{"compound": "CsCl-type BeTi", "system": "(110) face", "method": "PBEsol", "surface energy σ [J m-2]": 2.72}
{"compound": "garnet Nd3Li3Te2O12", "system": "(110) face", "method": "PBEsol", "surface energy σ [J m-2]": 1.14}
{"compound": "Sn2GaSb", "space_group": "I-42d", "system": "(110) face, 9.0 Å film", "method": "HSEsol", "remark": "doubtful: it includes the strain energy of another functional's geometry", "surface energy σ [J m-2]": 0.69}
{"compound": "YSiO2N", "space_group": "Pnma", "system": "(111) face", "method": "r²SCAN", "surface energy σ [J m-2]": 1.21}
{"compound": "CdHo2Te4", "space_group": "Fd-3m", "system": "(100) face", "method": "r²SCAN", "remark": "may be polar", "surface energy σ [J m-2]": 0.49}
{"compound": "In3RhIr2Mg3", "space_group": "P-62m", "system": "(10-10) face, 19.9 Å film", "method": "SCAN+rVV10", "remark": "doubtful: it includes the strain energy of another functional's geometry", "surface energy σ [J m-2]": 1.60}
{"compound": "Cu2GeS2Se", "space_group": "Imm2", "system": "(010) face, 22.4 Å film", "method": "HSE06", "remark": "doubtful: it includes the strain energy of another functional's geometry", "surface energy σ [J m-2]": 0.30}
{"compound": "AlNbO4 (aluminium niobate)", "space_group": "P2/c", "system": "(010) face, top layer 2 O, then Al", "method": "r²SCAN", "surface energy σ [J m-2]": 1.12}
{"compound": "TiZrSi", "space_group": "P4/nmm", "system": "(100) face, 9.4 Å film", "method": "LDA", "remark": "doubtful: it includes the strain energy of another functional's geometry", "surface energy σ [J m-2]": 2.50}
{"compound": "Sr2PtGe", "space_group": "P21/m", "system": "(10-1) surface, ending in Sr over Sr and PtGe", "method": "r²SCAN", "surface energy σ [J m-2]": 0.49}
{"compound": "ordered CdSe0.5Te0.5", "space_group": "Cm", "system": "(010) face, 11.1 Å film", "method": "r²SCAN", "surface energy σ [J m-2]": 0.26}
{"compound": "Ti16PtPb7O40", "space_group": "Amm2", "system": "(010) face", "method": "r²SCAN", "surface energy σ [J m-2]": 0.80}
{"compound": "patrónite (vanadium tetrasulphide)", "system": "(13-1) face", "method": "r²SCAN+rVV10", "surface energy σ [J m-2]": 0.18}
{"compound": "NaSbO3 (sodium metaantimonate)", "space_group": "Cmcm", "system": "(152) face", "method": "r²SCAN", "surface energy σ [J m-2]": 1.18}
{"compound": "Ti2Si", "space_group": "I4/mcm", "system": "(100) surface, 9.1 Å film", "method": "HSE06", "remark": "doubtful: it includes the strain energy of another functional's geometry", "surface energy σ [J m-2]": 2.95}
{"compound": "Sc2ZnS4 thiospinel", "system": "(111) face", "method": "r²SCAN", "surface energy σ [J m-2]": 0.83}
{"compound": "GdO", "space_group": "Fm-3m", "system": "(311) surface", "method": "r²SCAN", "surface energy σ [J m-2]": 1.01}
{"compound": "Ga2NiCa", "space_group": "Cmcm", "system": "(130) face, no spin", "method": "r²SCAN", "surface energy σ [J m-2]": 1.05}
{"compound": "beta-lutetium disilicate", "system": "(110) face, top layer 2 O, then Lu", "method": "r²SCAN", "surface energy σ [J m-2]": 1.19}
{"compound": "GaFe3Li4O8", "space_group": "R-3m", "system": "(01-12) face", "method": "r²SCAN+U", "surface energy σ [J m-2]": 0.87}
{"compound": "SiI2Br", "space_group": "Pnma", "system": "(100) face", "method": "r²SCAN+rVV10", "surface energy σ [J m-2]": 0.11}
{"compound": "CoFe5B2", "space_group": "Amm2", "system": "(115) face", "method": "r²SCAN", "surface energy σ [J m-2]": 2.71}
{"compound": "CrCo2Si", "space_group": "Fm-3m", "system": "(331) face", "method": "r²SCAN", "surface energy σ [J m-2]": 2.74}
{"compound": "Pb3AgSiSe4Br3", "space_group": "P6_3", "system": "(10-10) face", "method": "r²SCAN", "surface energy σ [J m-2]": 0.18}
{"compound": "Pd3V", "space_group": "Pm-3m", "system": "(111) face, 11.1 Å film", "method": "HSE06", "remark": "doubtful: it includes the strain energy of another functional's geometry", "surface energy σ [J m-2]": 1.24}
{"compound": "ordered GaP0.2Sb0.8", "space_group": "Imm2", "system": "(100) face, 8.5 Å film", "method": "LDA", "remark": "doubtful: it includes the strain energy of another functional's geometry", "surface energy σ [J m-2]": 0.67}
{"compound": "CoNb3", "space_group": "Pm-3n", "system": "(210) face", "method": "r²SCAN", "surface energy σ [J m-2]": 2.59}
{"compound": "Cr3Si-type Nb3Si", "system": "(321) face", "method": "r²SCAN", "surface energy σ [J m-2]": 2.21}
{"compound": "Sn13Ga10Sr4", "space_group": "I-43m", "system": "(110) face", "method": "r²SCAN", "remark": "perhaps lowered by a distortion", "surface energy σ [J m-2]": 0.57}
{"compound": "Al3Mn4", "space_group": "I4/mmm", "system": "(001) face, 10.4 Å film", "method": "PET-OMat-S (machine-learned potential)", "surface energy σ [J m-2]": 0.87}
{"compound": "HfIn2Cl2Br4", "space_group": "C2/m", "system": "(110) face, 11.7 Å film", "method": "r²SCAN+SOC", "remark": "doubtful: it includes the strain energy of another functional's geometry", "surface energy σ [J m-2]": 0.04}
{"compound": "Hf3SiC2", "space_group": "P6_3/mmc", "system": "(0001) face", "method": "r²SCAN", "surface energy σ [J m-2]": 2.45}